Computed values

Q: What does MS2 give for monoclinic AlSbSe (space group P2₁/m, No. 11)?
A: The electron effective mass is 0.60 m_e.

Task: estimate the r2SCAN+rVV10 result for CsLiUTe3 (space group Cmcm).
Answer: electron effective mass 3.00 m_e

Task: estimate the r²SCAN result for tetragonal aluminum telluride (space group I4₁md, No. 109).
Answer: electron effective mass 0.40 m_e

Q: What does r2SCAN+rVV10 give for triclinic C₆Al₂Cl₁₀N₂Se₄ (space group P1̄, No. 2) (remark: doubtful)?
A: The electron effective mass is 2.00 m_e.

Task: estimate the r²SCAN result for orthorhombic LuYO₃ (space group Pnma, No. 62) (ε_biax = +3% in the (100) plane).
Answer: electron effective mass 0.46 m_e

Q: What does r²SCAN give for tetragonal NaNdSe₂O₈ (space group I4̄m2, No. 119)?
A: The electron effective mass is 0.57 m_e.

Task: estimate the r²SCAN result for triclinic CrPuO₆H₂ (space group P1̄, No. 2).
Answer: electron effective mass 2.70 m_e

When Ga2O3 (C2/m) is measured, the electron mass is 0.28 m_e (β).
Q: What does r2SCAN+rVV10 give for β-gallium oxide?
A: The electron effective mass is 0.27 m_e.

Task: estimate the rVV10 result for a 2D sheet of monoclinic ordered InGaSe₂.₅Te₀.₅ (space group Cm, No. 8) (1-layer-thick film).
Answer: electron effective mass 0.17 m_e

Q: What does r²SCAN give for rhombohedral SnIn₂ZnF₆ (space group R3̄, No. 148)?
A: The electron effective mass is 0.53 m_e.

Q: What does r²SCAN give for K3La2PrO6 (space group C2/m)?
A: The electron effective mass is 0.81 m_e.

Q: What does r2SCAN+rVV10 give for RbTlHg2Se4 (space group I222)?
A: The electron effective mass is 0.32 m_e.

Q: What does HSE give for monoclinic GaIn₅As₂P₄ (space group C2, No. 5)?
A: The electron effective mass is 0.07 m_e.

Task: estimate the WC result for rhombohedral CrCsTe₂ (space group R3m, No. 160) (ε_biax = +1% in the (0001) plane).
Answer: electron effective mass 0.33 m_e

Q: What does r²SCAN give for trigonal IrNaRbF₆ (space group P312, No. 149) (remark: doubtful)?
A: The electron effective mass is 9.16 m_e.

Q: What does r2SCAN+rVV10 give for monoclinic TaOAt₂ (space group C2/m, No. 12)?
A: The electron effective mass is 0.92 m_e.